Calculated properties

| crystal | space group | system | method | 50% thermal conductivity accumulation frequency [cm⁻¹] | 90% thermal conductivity accumulation frequency [cm⁻¹] |
|---|---|---|---|---|---|
| InSbO4 | Cmmm | at 300 K | r²SCAN | 99 | 227 |
| ordered GaSb₀.₅P₀.₅ | No. 115 | at 300 kelvin | r2SCAN+rVV10 | 52 | 88 |
| SmBO3 | P-1 | at 300 K | r²SCAN | 61 | 164 |
| Zn3(AsO4)2 | P21/c | at 300 K | r²SCAN | 52 | 264 |